crystal  symmetry  theory  phonon energy below which half of the resistivity at 77 K lies [meV]
InNi4Tm  #216  DFT (r2SCAN)  15